Computed values

| compound | space group | method | average on-site force constant of Zn [N/m] | average on-site force constant of P [N/m] | average on-site force constant of N [N/m] | average on-site force constant of S [N/m] |
|---|---|---|---|---|---|---|
| Zn₄P₆N₁₂S | I4̄3m, no. 217 | r2SCAN | 149 | 786 | 461 | 144 |